Calculated properties

formula, space group, case, method, remark, total magnetization of the cell [Bohr magnetons], largest local magnetic moment (spin contribution) [Bohr magnetons]
In2AlPAs2, "P3m1, no. 156", "tin incorporated on the indium sublattice (next to 1 As and 3 P), 1 out of 8", PBE, doubtful, 0.271, 0.039
HgMnO3, "Pm-3m, no. 221", "silver incorporated on the mercury sublattice, 25% Ag-doped", PBEsol, -, 10.98, 2.411
tetragonal barium peroxide, -, "chlorine incorporated on the oxygen sublattice, 10% Cl-doped", PBE, -, 0.998, 0.550
Be3ZnO4, "Amm2, no. 38", "nitrogen incorporated on the oxygen sublattice (next to 4 Be), 1 out of 16", PBE, -, 0.999, 0.500
silicon dioxide, "Ima2, no. 46", "neutral silicon vacancy defect, 48-atom host supercell", r2SCAN, -, 4, 0.724
GaAl3N4, "Cm, no. 8", "neutral nitrogen vacancy defect (site 6 of 8), 32-atom host supercell", PBE, doubtful, 0.125, 0.023
Ga5N2As3, "Cm, no. 8", "neutral arsenic vacancy defect (site 1 of 2), 30-atom host supercell", PBEsol+D3(BJ), doubtful, 0.106, 0.010
GeSi3O8, Cmmm, "Ag substituting for Si (site 1 of 2), 1 in 6", revTPSS, doubtful, 0.500, 0.184